[r2SCAN+rVV10] K2NaInI4 (space group P2/m), +1.5% uniaxial deformation along [010], cell otherwise fixed: calculated minimum direct band gap = 3.138 eV
[DFT (LDA)] PbZnTe2 (space group P3m1) (remark: doubtful: the gap is so narrow that the bands may be crossed or inverted): calculated minimum direct band gap = 0.068 eV
[revPBE0] ordered Sc0.5Ga0.5N (space group R-3m): calculated minimum direct band gap = 4.849 eV
[mBEEF] Cu2GeSe2Te(010) surface (space group Imm2), d_slab = 11.9 Å (remark: doubtful: the gap is so narrow that the bands may be crossed or inverted): calculated minimum direct band gap = 0.276 eV